{"formula": "Tl3La2CeSe6", "sg": "C2/m", "xc": "r2SCAN+rVV10", "closest Ce–Se contact distance [Å]": 2.98, "closest La–Se contact distance [Å]": 3.01, "closest Tl–Se contact distance [Å]": 3.32}
{"formula": "Y-Co-Ga compound Y4Co3Ga", "sg": "Pmm2, no. 25", "xc": "r2SCAN", "smallest cobalt–cobalt separation d_min [Å]": 2.28, "closest Co–Ga contact distance [Å]": 2.51, "closest Y–Co contact distance [Å]": 2.80, "closest Y–Ga contact distance [Å]": 2.96}
{"formula": "Sc2VRu5B2 (scandium vanadium ruthenium boride)", "sg": "P4/mbm, no. 127", "xc": "r2SCAN", "closest Ru–B contact distance [Å]": 2.20, "closest V–Ru contact distance [Å]": 2.56, "closest Sc–B contact distance [Å]": 2.66}
{"formula": "Ta3VO8 (tantalum vanadium oxide)", "sg": "Cm, no. 8", "xc": "r2SCAN", "closest Ta–O contact distance [Å]": 1.79, "closest V–O contact distance [Å]": 1.95}